cubic Co2 Ta1 Zn1 (Fm-3m) / DFT (r2SCAN) / volume of the conventional unit cell (Z = 4) 205.8 Å³
K3Pd3P2 (R-3m) / DFT (r2SCAN) / volume of the conventional unit cell (hexagonal axes, Z = 3) 569.3 Å³